Calculated properties

wurtzite CdS (P63mc, hexagonal) by r²SCAN -> thermal expansion contribution to the band gap temperature coefficient at 300 K -0.03 meV/K, ΔEg from zero-point lattice expansion -11 meV, band gap shift at 300 K due to zero-point and thermal lattice expansion -14 meV